Compound; Space group; System; Method; Result
Mg2Hg2SeTe3; P-4m2; -; PET-OMat-S (machine-learned potential); mean atomic volume 34 Å^3/atom
GaScBa₂S₅; Cmc2₁; 300 K; r²SCAN+rVV10; "median group speed of heat-carrying modes in the direction of best heat conduction 1.6 km s⁻¹; τ_median of heat carriers along the axis of largest κ 9.5 ps"